With r2SCAN+rVV10, we obtain for C22H30MnN12O8 in P-1, no. 2 a b-axis hole mass mh,b of 24 mₑ.